formula, space group, method, result
radium uranium oxide Ra2UO4, "Pbam, orthorhombic", r²SCAN+U, unit cell volume (14 atoms) 277.6 Å³
zinc tin oxide Zn4Sn3O10, "Pmn21, orthorhombic", r2SCAN, cell volume (34 atoms) 405.3 Å³
Zr-Ga-Al compound ZrGaAl2, "I4/mmm, tetragonal", PBEsol, cell volume (8 atoms) 137.7 Å³
C16H22Br6F2Sb2Sn, "P-1, triclinic", HSE06+D3(BJ), cell volume 681.0 Å³; number of formula units Z 1; volume per atom 13.90 Å³
molybdenum diselenide, "P42/mnm, tetragonal", HSE06, conventional cell volume 124.8 Å³; number of formula units Z 2
LiZr8CoPd8Pb8, "P-42m, tetragonal", r2SCAN, unit cell volume 545.2 Å³; number of atoms in the cell 26
FeAl, P4/mmm, r2SCAN, unit cell volume 25.56 Å³; number of formula units Z 1
Ba-Ca-Ga compound BaCaGa, "P-1, triclinic", r2SCAN, volume of the unit cell 216.6 Å³; number of formula units Z 2
Nb2WSi3Ge3, "C2, monoclinic", r2SCAN, cell volume (Z = 2) 269.0 Å³
Ga4B3N6P, "R3m, rhombohedral", PBEsol, unit-cell volume (hexagonal axes) 414.4 Å³; number of formula units Z 3
Nb3MoW, Cmcm, PET-OMAD-S (machine-learned potential), conventional cell volume 333.1 Å³; number of atoms in the cell 20
Ir-Pt compound IrPt, "R-3m, rhombohedral", PET-MAD-S 1.6 (machine-learned potential), volume of the unit cell (hexagonal axes) 88.60 Å³; number of atoms in the cell 6
Fe9PtPd2, P4/mmm, MACE-MPA-0 (machine-learned potential), unit cell volume (12 atoms) 156.3 Å³
calcium ferrite-type strontium indate, -, r2SCAN, unit cell volume 372.1 Å³; number of atoms in the cell 28
α-tungsten monoboride, "I41/amd, tetragonal", PET-OMat-S (machine-learned potential), volume of the conventional unit cell 168.0 Å³; number of atoms in the cell 16
indium tungsten nitride In3WN5, "Pnma, orthorhombic", r2SCAN, unit cell volume 505.1 Å³; number of atoms in the cell 36; volume per atom 14.03 Å³